DFT results

[r²SCAN+rVV10] a-Te-Ge-In (15 at.% Ge and 15 at.% In, balance Te) (remark: a learned potential made the glass): density d = 5.61 g/cm^3
[the study of a defect (r²SCAN, against HSE06's band edges)] BeZn3S4 (R3m), N_S: energy of formation of the defect with the Fermi energy at the gap centre, in the growth limit that favours it = 1.34 eV